Calculated properties

RbBaYWO6 (P4/nmm, No. 129) by perturbation theory (r2SCAN) -> ion-clamped dielectric constant passed to AMSET 4.3
ordered GaTe0.25Se0.75 (P63mc, No. 186) by perturbation theory (r2SCAN) -> ion-clamped dielectric constant passed to AMSET 7.4